According to r2SCAN, a (100) slab of Hg(OH)F (mercury(II) hydroxide fluoride) (P212121) (outermost layer a half-occupied layer of Hg, subsurface H, from the bulk band edges) has a VBM depth below vacuum of 6.7 eV.
According to HSE06, a (110) slab of C8H8DyNO9 (P-1) (outermost layer O, subsurface 3 H, from the bulk band edges) (remark: 4f levels left out) has a VBM depth below vacuum of 6.8 eV.
According to LDA, a (10-10) slab of As2Ga3Sb (P31m) (d_slab = 12.3 Å) has a VBM depth below vacuum of 5.0 eV.
According to r2SCAN+U+rVV10, a (110) slab of rokühnite (FeCl2·2H2O) (outermost layer H, subsurface ClO, from the bulk band edges) has a VBM depth below vacuum of 6.0 eV.